DFT results

With r²SCAN+rVV10, we obtain for hexagonal CsK4AgP2 (P6_3/mmc, No. 194) an energy separation between the two highest valence bands of 0.00 eV.
With r2SCAN, we obtain for monoclinic ZnBeS2 (Cm, No. 8) an energy above the hull (EAH) of 42 meV per atom, an energy of cohesion of 3.85 eV per atom and a ρ_calc of 3.39 g/cm³.
Calculations on MgAuGa2 (Cmcm) with r2SCAN yield an elastic modulus c11 of 135 GPa, an elastic modulus c12 of 45.5 GPa, an elastic modulus c13 of 83.5 GPa, an elastic modulus c22 of 162 GPa, an elastic modulus c23 of 69.2 GPa and an elastic modulus c33 of 92.5 GPa.
Calculations on AgSbTe glass (atomic ratio Ag:Sb:Te = 25:25:50) with r²SCAN+rVV10 (remark: a learned potential made the glass) yield a density d of 6.64 g/cm³.
With r2SCAN, we obtain for tetragonal Ir3Pt (P4/mmm, No. 123) an elastic modulus c11 of 628 GPa, an elastic modulus c12 of 175 GPa, an elastic modulus c13 of 247 GPa, an elastic modulus c33 of 526 GPa, an elastic modulus c44 of 189 GPa and an elastic modulus c66 of 161 GPa.
With r2SCAN, we obtain for cubic Ba6In2N (Fm-3m, No. 225) a n(Ba 5p) per atom summed over filled states of 6.0, a centroid of the occupied Ba 5p PDOS (E_F = 0) of -14.18 eV, a n(In 5s) per atom summed over filled states of 1.7, a centroid of the occupied In 5s PDOS (E_F = 0) of -4.67 eV, a n(In 5p) per atom summed over filled states of 3.2 and a centroid of the occupied In 5p PDOS (E_F = 0) of -0.60 eV.
Calculations on orthorhombic ThNbN3 (Cmcm, No. 63) with r2SCAN yield a m_e* of 0.72 m₀.
Calculations on monoclinic Na3MnV2Se6 (C2/m, No. 12) with HSE06 yield a calculated minimum direct band gap of 0.59 eV.